We ran GGA-PBEsol on Sr3Ca in No. 221 and found that its net moment is 0.00 μB/formula unit. When HFeO2 in P-1 is calculated with revTPSS, the net moment is 0.00 μB/formula unit. When LiMg2Pt in No. 225 is calculated with GGA-PBEsol, the net moment is 0.00 μB/formula unit. When copper niobium selenide in No. 121 is calculated with vdW-DF-cx, the net moment is 0.00 μB/formula unit. We ran GGA-PBE on ZnBeS2 in No. 26 and found that its net moment is 0.00 μB/formula unit. We ran LDA on MnPd3 in No. 194 and found that its net moment is 4.70 μB/formula unit. We ran r²SCAN on Ba3Ga3As in Imm2 and found that its net moment is 0.00 μB/formula unit. We ran r²SCAN on CuNbTe2 in No. 11 and found that its net moment is 0.00 μB/formula unit.